DFT results

When langasite-type NbGa3Ba3Si2O14 (temperature: 300) is calculated with DFT (PBEsol), the phonon contribution to the thermal conductivity along c at 300 K (Peierls–Boltzmann equation, GGA-PBEsol) is 2.98 W/m·K.